Calculated properties

ordered Ge₀.₂₅Si₀.₇₅O₂ (P3₂21), native Si interstitial, under the most favorable growth conditions for the defect by r2SCAN with HSE06 band edges (remark: further charges may be stable) → formation energy with Fermi level at valence band top (charge 0) 7.58 eV
Ba₂AgInO₄ (P4/mmm) by r2SCAN meta-GGA → electron Frohlich coupling 1.95, electron polaron binding 77 meV, electron polaron mass 0.47 m_e, mean longitudinal polar phonon 39 meV
La₂Cu₂O₅ (C2/m) by HSE06 hybrid DFT → sizes of the largest moments within atomic spheres (Cu) 0.65 μB
Gd₆CoTe₂ (P6̄2m) by r2SCAN+rVV10 → formation energy -0.74 eV/atom
SrYMg₄Pt₂ (Pm) by r2SCAN+SOC → density of states within about 0.4 eV of the Fermi level 0.522 states/eV per atom
Ca₄Sb₂Te (I4̄2d) by r2SCAN+rVV10 → mean electron effective mass 1.40 m_e
CaBi₂ZrO₆ (R3) by r2SCAN meta-GGA → formation energy -2.39 eV/atom
Cu₇AlSe₈ (C2) by r2SCAN meta-GGA → resistivity times mean free path along worst axis 23.8 ×10⁻¹⁶ Ω m²
Zn(HSeO₃)₂ (P2₁/c) by r2SCAN meta-GGA → mean Bader basin volume (Zn) 8.8 Å³, mean Bader basin volume (H) 1.5 Å³, mean Bader basin volume (Se) 15.3 Å³, mean Bader basin volume (O) 15.0 Å³
diindium pentatelluride(I) (Cc), temperature: 300 K by r2SCAN+rVV10 → lattice thermal conductivity within one 100 nm grain (a) 2.3 W/(m K), lattice thermal conductivity within one 100 nm grain (b) 0.54 W/(m K), lattice thermal conductivity within one 100 nm grain (c) 0.33 W/(m K)
melt-quenched amorphous Hf₀.₃₇Al₀.₃₃La₀.₃O₁.₆₈₅ by r2SCAN+rVV10 (remark: a learned potential made the glass; this method failed its lab check; its conductivities tend to be low) → Allen-Feldman thermal conductivity (100 K) 0.376 W/(m K), Allen-Feldman thermal conductivity (150 K) 0.521 W/(m K), Allen-Feldman thermal conductivity (200 K) 0.629 W/(m K), Allen-Feldman thermal conductivity (250 K) 0.708 W/(m K), Allen-Feldman thermal conductivity (400 K) 0.836 W/(m K), Allen-Feldman thermal conductivity (500 K) 0.876 W/(m K)
Fe4Co3Pd (I4/mmm) by GGA-PBEsol → lattice constant a 3.834 Å, lattice constant c 12.59 Å, density 9.090 g/cm³, mean distance to the nearest neighbour 2.441 Å
LiCa₃RuO₆ (R3̄c) by HSE06 hybrid DFT → calculated least direct gap 2.85 eV
LaRhCu₄ (Cmmm) by r2SCAN meta-GGA → nearest neighbours (Cu–Cu) 2.46 Å, nearest neighbours (Rh–Cu) 2.61 Å, nearest neighbours (La–Cu) 2.98 Å
CaZnSi₂N₄ (I4̄) by r2SCAN meta-GGA → distance to the next valence band 0.31 eV
HRhS₂ (Pmn2₁), (010) biaxial strain, ε = +1.6% by HSE06+D3 → calculated smallest direct gap 1.640 eV, energy relative to the unstrained cell 4.711 meV/atom, mean in-plane stress, positive in tension 3.022 GPa